Computed values

Calculations on orthorhombic Rh6CuAl5 in #65 with DFT (r2SCAN) yield an imaginary part of the interband dielectric function at 3 eV of 12 and an imaginary part of the interband dielectric function at 5 eV of 4.6.

With DFT (r2SCAN), we obtain for trigonal Hf4Zn2CN in #164 an imaginary part of the interband dielectric function at 3 eV of 12 and an imaginary part of the interband dielectric function at 5 eV of 5.3.